{"formula": "monoclinic SF₆", "xc": "r2SCAN+rVV10", "n(S 3p) per atom summed over filled states": 1.1, "VBM-referenced center of mass of the occupied S 3p partial DOS [eV]": -6.67, "n(F 2p) per atom summed over filled states": 5.4, "VBM-referenced center of mass of the occupied F 2p partial DOS [eV]": -2.34}
{"formula": "Mg30ZnCrO32", "sg": "P4/mmm", "xc": "r2SCAN+U", "n(Zn 3d) per atom summed over filled states": 9.9, "VBM-referenced center of mass of the occupied Zn 3d partial DOS [eV]": -7.44, "n(Cr 3d) per atom summed over filled states": 4.5, "VBM-referenced center of mass of the occupied Cr 3d partial DOS [eV]": -2.72, "n(O 2p) per atom summed over filled states": 5.5, "VBM-referenced center of mass of the occupied O 2p partial DOS [eV]": -5.61}
{"formula": "tetragonal BaPdZnSn₂", "sg": "#119", "xc": "r²SCAN", "n(Ba 5p) per atom summed over filled states": 6.0, "Ba 5p-band center vs. EF (occupied states) [eV]": -13.60, "n(Pd 4d) per atom summed over filled states": 9.4, "Pd 4d-band center vs. EF (occupied states) [eV]": -2.87, "n(Zn 3d) per atom summed over filled states": 10, "Zn 3d-band center vs. EF (occupied states) [eV]": -7.58}
{"formula": "orthorhombic CaGaGe", "sg": "#44", "xc": "r²SCAN", "n(Ge 4p) per atom summed over filled states": 3.4, "Ge 4p-band center vs. EF (occupied states) [eV]": -3.30}
{"formula": "monoclinic La₆NSe₃S₂", "sg": "#12", "xc": "r2SCAN+rVV10", "n(La 5d) per atom summed over filled states": 1.8, "La 5d-band center vs. EF (occupied states) [eV]": -2.92, "n(La 4f) per atom summed over filled states": 0.2, "La 4f-band center vs. EF (occupied states) [eV]": -2.46, "n(N 2p) per atom summed over filled states": 4.0, "N 2p-band center vs. EF (occupied states) [eV]": -2.92}
{"formula": "monoclinic Co₄Au₂Si₇", "sg": "#12", "xc": "r²SCAN", "n(Co 3d) per atom summed over filled states": 8.1, "Co 3d-band center vs. EF (occupied states) [eV]": -2.26, "n(Au 5d) per atom summed over filled states": 9.6, "Au 5d-band center vs. EF (occupied states) [eV]": -5.18, "n(Si 3p) per atom summed over filled states": 2.8, "Si 3p-band center vs. EF (occupied states) [eV]": -4.53}
{"formula": "Ta3Mo4", "sg": "R-3m", "xc": "r²SCAN", "n(Ta 5d) per atom summed over filled states": 3.9, "Ta 5d-band center vs. EF (occupied states) [eV]": -2.23, "n(Mo 4d) per atom summed over filled states": 5.3, "Mo 4d-band center vs. EF (occupied states) [eV]": -2.23}
{"formula": "trigonal GeTe", "sg": "#156", "xc": "r2SCAN+rVV10", "n(Ge 4s) per atom summed over filled states": 1.9, "Ge 4s-band center vs. EF (occupied states) [eV]": -7.88, "n(Ge 4p) per atom summed over filled states": 2.2, "Ge 4p-band center vs. EF (occupied states) [eV]": -3.82, "n(Te 5s) per atom summed over filled states": 1.8, "Te 5s-band center vs. EF (occupied states) [eV]": -11.88}
{"formula": "monoclinic Fe₂IrI₈", "sg": "#8", "xc": "r2SCAN+U+rVV10", "n(Fe 3d) per atom summed over filled states": 6.2, "VBM-referenced center of mass of the occupied Fe 3d partial DOS [eV]": -4.95, "n(Ir 5d) per atom summed over filled states": 7.8, "VBM-referenced center of mass of the occupied Ir 5d partial DOS [eV]": -2.34, "n(I 5p) per atom summed over filled states": 5.3, "VBM-referenced center of mass of the occupied I 5p partial DOS [eV]": -2.26}
{"formula": "rhombohedral Na₃Y₃PaSe₈", "sg": "#166", "xc": "r2SCAN+rVV10", "n(Y 4d) per atom summed over filled states": 1.7, "n(Pa 6d) per atom summed over filled states": 2.4, "n(Pa 5f) per atom summed over filled states": 1.8, "VBM-referenced center of mass of the occupied Pa 5f partial DOS [eV]": -1.05, "n(Se 4p) per atom summed over filled states": 4.8, "VBM-referenced center of mass of the occupied Se 4p partial DOS [eV]": -3.19}
{"formula": "orthorhombic YIr₂Ga₃", "sg": "#63", "xc": "r²SCAN", "n(Y 4d) per atom summed over filled states": 2.0, "Y 4d-band center vs. EF (occupied states) [eV]": -2.80, "n(Ir 5d) per atom summed over filled states": 8.1, "Ir 5d-band center vs. EF (occupied states) [eV]": -3.13, "n(Ga 4s) per atom summed over filled states": 1.1, "Ga 4s-band center vs. EF (occupied states) [eV]": -7.48}
{"formula": "monoclinic Rb₃K₂TlCl₆", "sg": "#12", "xc": "r2SCAN+rVV10", "n(Rb 4p) per atom summed over filled states": 6.0, "VBM-referenced center of mass of the occupied Rb 4p partial DOS [eV]": -9.07, "n(K 3p) per atom summed over filled states": 6.0, "VBM-referenced center of mass of the occupied K 3p partial DOS [eV]": -11.71, "n(Tl 6s) per atom summed over filled states": 1.9, "VBM-referenced center of mass of the occupied Tl 6s partial DOS [eV]": -2.86}